First-principles data

## Sc2CuSiN4 [P-6m2, No. 187]
DFT-PBEsol results
unit cell volume: 91.42 Å³
number of atoms in the cell: 8